DFT results

With r2SCAN+U, we obtain for Sr3Co2CmO8 in Cm a calculated band gap in the semiconducting spin channel of 2.28 eV.
Calculations on Na₄NiTeO₆ in P1̄ with r2SCAN+U yield a formation energy of -1.71 eV per atom.
With r2SCAN+rVV10, we obtain for C₉H₁₈CoN₃OS₂ in P1̄ a principal component of the electric field gradient at the cobalt site of -6.45 ×10²¹ V/m², a cobalt electric field gradient (EFG) asymmetry parameter of 0.41, an absolute value of the nuclear quadrupole coupling constant of cobalt of 65.5 MHz, a highest pure quadrupole resonance frequency of cobalt of 13.8 MHz, a principal component of the electric field gradient at the oxygen site of -12.8 ×10²¹ V/m² and an oxygen electric field gradient (EFG) asymmetry parameter of 0.29.
With DFT-r2SCAN, we obtain for MgPd₂Te in P4/mmm (remark: metallic, and in good metals electrons carry most of the heat) a ratio of bulk to shear moduli (K/G) of 3.73, a compressional wave velocity of 4.14 km/s, a speed of sound (transverse waves) of 1.84 km/s, a mean sound velocity vm of 2.08 km/s, a Debye temperature of 238 K and a minimal lattice thermal conductivity (k_min) of 0.64 W m-1 K-1.